Calculated properties

crystal & symmetry & case & functional & remark & result \\
\hline
Ti3Cu2 & I4/mmm, #139 & - & r2SCAN & - & titanium 3d occupation number per atom 3.0; Ti 3d-band center vs. EF (occupied states) -1.29 eV; copper 3d occupation number per atom 9.7; Cu 3d-band center vs. EF (occupied states) -3.52 eV \\
Pd4In3Al & P4/mmm, #123 & - & r2SCAN & - & density of states at the Fermi energy 0.31 per eV per atom \\
amorphous Si21Ge15Te56Se8 & - & - & r²SCAN+rVV10 & a learned potential made the glass & electronic dielectric constant 10.3; static dielectric constant 14.9 \\
Y8RhCu2 & C2/m, #12 & - & r2SCAN & - & cell volume per atom 26 A^3/atom \\
C3H11NO7P2Zn & P-1, #2 & - & r²SCAN+rVV10 & - & band gap pressure coefficient 108 meV/GPa; theoretical bandgap volume deformation potential αV -3.18 eV; theoretical direct-gap volume deformation potential aV -3.18 eV; B 29.5 GPa \\
Sr4RhNbO8 & Cmmm & - & r2SCAN & - & energy separation between the two highest valence bands 0.05 eV \\
Y3Hf3TaN8 & R-3m & - & r2SCAN & metallic, and in good metals electrons carry most of the heat & Pugh's ductility index (B/G) 1.38; longitudinal elastic wave velocity (vl) 6.69 km s⁻¹; S-wave velocity VS 4.07 km s⁻¹; Debye-averaged speed of sound 4.49 km s⁻¹; Debye temperature 565 K; minimum lattice thermal conductivity 1.5 W/(m·K) \\
AgInS2 & Pna21 & (010) surface, ending in AgInS2 over AgInS2, from the bulk band edges & r2SCAN & - & surface IP 6.0 eV \\
a-(SiO2)0.652(ZnO)0.243(Al2O3)0.105 & - & - & r2SCAN & a learned potential made the glass & static dielectric constant 5.741 \\
C26H20B2Cl2N4O4 & P-1, #2 & - & r²SCAN+rVV10 & - & oxygen 2p occupation number per atom 4.9; O 2p-band center vs. VBM (occupied states) -3.65 eV; nitrogen 2p occupation number per atom 3.5; N 2p-band center vs. VBM (occupied states) -4.35 eV; chlorine 3p occupation number per atom 5.1; Cl 3p-band center vs. VBM (occupied states) -2.99 eV \\
Mg2AsN3 & Cmc21, #36 & applied [100]–[001] shear of +3.38% & LAK & - & median optical excitation energy 9.076 eV \\
TiGe2 & I4/mmm & on the lattice of WGe2 & LDA & - & lowest q = 0 optical phonon frequency ν_opt (minus sign if imaginary) 153.3 1/cm \\
ThTe3 & P21/m, #11 & negative charge carriers (e⁻) & HSE06+SOC & - & Seebeck coefficient α for a doping density of 1e+18/cm³ at 900 K -453 μV/K; Seebeck coefficient α for a doping density of 1e+19/cm³ at 900 K -462 μV/K; Seebeck coefficient α for a doping density of 1e+20/cm³ at 900 K -277 μV/K; Seebeck coefficient α for a doping density of 1e+21/cm³ at 900 K -105 μV/K \\
Zn2PdO4 & Imma & holes & r²SCAN+SOC & The undoped crystal's own electrons and holes change the coefficient by 10 μV/K or more up to 10¹⁸ per cm³ at 300 K, up to 10²⁰ at 600 K and up to 10²⁰ at 900 K, and the second set's often at heavier doping and lower temperature too. Those values, of which some even have their sign reversed, hang on the gap, and on giving electrons and holes the same relaxation time. r2SCAN usually makes a gap too narrow. HSE06 gives these bands a gap of 1.53 eV & Seebeck coefficient α for a doping density of 1e+18/cm³ at 300 K 438 μV/K; Seebeck coefficient α for a doping density of 1e+19/cm³ at 300 K 374 μV/K; Seebeck coefficient α for a doping density of 1e+20/cm³ at 300 K 189 μV/K; Seebeck coefficient α for a doping density of 1e+21/cm³ at 300 K 61 μV/K \\
DyAl3 & R-3m & (10-11) surface, ending in DyAl over Dy and, on the other side, ending in Dy over Al & r2SCAN & - & average surface energy of the two slab faces 1.33 J m-2; tensile surface stress averaged over both faces and all in-plane directions 1.0 N/m \\
C15H14O7 & P21, #4 & - & r²SCAN+rVV10 & - & cell volume per atom 9 A^3/atom \\